First-principles data

At the r²SCAN level, Cu₂Ti₄Ba (P4₂/mnm) shows a unit-cell volume of 283.8 Å³ and a number of formula units Z of 2.